[r²SCAN+U] strontium tungsten fluoride (SrWF6) (#2): bulk/shear modulus ratio = 1.82, vl = 3.22 km s⁻¹, shear wave velocity = 1.82 km s⁻¹, mean sound velocity vm = 2.02 km s⁻¹, Debye temp. = 241 K, minimum lattice thermal conductivity κ_min = 0.61 W/mK